Crystal; Symmetry; Functional; Result
Sn4Tl3CsS6; No. 4; Slack's formula on r2SCAN+rVV10's elastic constants; phonon thermal conductivity at room temperature (Slack model) 0.1 W m-1 K-1
FeCa2SbO6; No. 11; HSE06; magnitude of the largest Fe magnetic moment within atomic spheres 4.01 μB
Al2GaPt2NiHf3; No. 38; r2SCAN; "electric field gradient (EFG) Vzz at nickel nuclei 2.48 ×10²¹ V/m²; quadrupole asymmetry parameter for nickel 0.56; absolute value of the nuclear quadrupole coupling constant of nickel 9.73 MHz; highest ν_NQR(Ni) 5.11 MHz; electric field gradient (EFG) Vzz at gallium nuclei -2.23 ×10²¹ V/m²; quadrupole asymmetry parameter for gallium 0.39"
Imm2 SrSi6N8(010) on R-3m NaHoS2(10-11); -; r2SCAN+rVV10; "W_sep 1.31 J/m^2; shortest nearest-neighbour distance across the interface 2.16 angstrom; interface dipole 1.05 eV"